First-principles data

formula & symmetry & method & result \\
\hline
Y$_{6}$SnSb$_{5}$ & C2/m, No. 12 & r²SCAN+rVV10 & states at the Fermi level per eV per atom of its element (Y 4d) 0.20; states at the Fermi level per eV per atom of its element (Sn 5s) 0.002; states at the Fermi level per eV per atom of its element (Sn 5p) 0.84; states at the Fermi level per eV per atom of its element (Sb 5s) 0.002; states at the Fermi level per eV per atom of its element (Sb 5p) 0.21 \\
VFeRh$_{2}$ & P4/mmm, No. 123 & DFT (r2SCAN) & states at the Fermi level per eV per atom of its element (V 3d) 0.99; states at the Fermi level per eV per atom of its element (Fe 3d) 0.62; states at the Fermi level per eV per atom of its element (Rh 4d) 0.46 \\